Cu2NbBiO6 (R-3) by SevenNet-l3i5 (machine-learned potential) -> volume of the unit cell (hexagonal axes) 392.0 Å³, number of atoms in the cell 30
Sr3Ag4Ga4 (Immm) by DFT-r2SCAN -> volume of the unit cell 532.6 Å³, number of formula units Z 2
TaMoC2 (P4/mmm) by DFT-r2SCAN -> volume of the unit cell (4 atoms) 43.14 Å³
Pb3ZrTi2O9 (Pmm2) by DFT-PBEsol -> volume of the unit cell 199.6 Å³, number of atoms in the cell 15
Ni3Pt13Cu2 (P-31m) by DFT-r2SCAN -> volume of the unit cell (18 atoms) 258.1 Å³
LuCuBi2 (P4/nmm) by SevenNet-0 (machine-learned potential) -> volume of the unit cell 192.3 Å³, number of atoms in the cell 8
Sn5Se7 (C2/m) by DFT-r2SCAN -> volume of the unit cell (Z = 2) 665.0 Å³
PbSnTe2 (P4/mmm) by r²SCAN+rVV10 -> volume of the unit cell (4 atoms) 132.0 Å³, volume per atom 33.00 Å³